{"formula": "LaCu9Zn3", "sg": "C2/m, No. 12", "xc": "r2SCAN", "cell volume [Å³]": 362.2, "number of formula units Z": 2}
{"formula": "Sm2ErYP4", "sg": "P2/m, No. 10", "xc": "r2SCAN", "cell volume (Z = 1) [Å³]": 188.0}
{"formula": "Pd4In3Sb5", "sg": "P-43m, No. 215", "xc": "r2SCAN", "cell volume [Å³]": 275.6, "number of formula units Z": 1}
{"formula": "La2Mn6O9", "sg": "R-3, No. 148", "xc": "r2SCAN+U", "cell volume (hexagonal axes, 51 atoms) [Å³]": 674.7}
{"formula": "Nb6CN5", "sg": "P-6m2, No. 187", "xc": "PET-OMat-S (machine-learned potential)", "cell volume [Å³]": 134.6, "number of atoms in the cell": 12, "volume per atom [Å³]": 11.22}
{"formula": "t-hafnium oxide", "xc": "HSE06", "cell volume (Z = 2) [Å³]": 65.15, "volume per atom [Å³]": 10.86}
{"formula": "Hg3TeS2", "sg": "C2, No. 5", "xc": "PET-OMat-S (machine-learned potential)", "cell volume [Å³]": 744.5, "number of formula units Z": 4}
{"formula": "CaMgGa2Al", "sg": "I-4m2, No. 119", "xc": "r2SCAN", "cell volume (10 atoms) [Å³]": 208.7}
{"formula": "TlCaCl3 (thallium calcium chloride)", "sg": "Cmcm, No. 63", "xc": "r2SCAN+rVV10", "cell volume [Å³]": 551.6, "number of atoms in the cell": 20}
{"formula": "ordered In0.2Ga0.8P0.2As0.8", "sg": "R3m, No. 160", "xc": "GFN1-xTB (tight binding)", "cell volume (hexagonal axes) [Å³]": 718.5, "number of atoms in the cell": 30}
{"formula": "Cu2CdGeTeS3", "sg": "Cm, No. 8", "xc": "r2SCAN", "cell volume [Å³]": 348.3, "number of atoms in the cell": 16, "volume per atom [Å³]": 21.77}
{"formula": "Sr2UN3Br", "sg": "P21/c, No. 14", "xc": "r2SCAN", "cell volume (Z = 4) [Å³]": 557.8}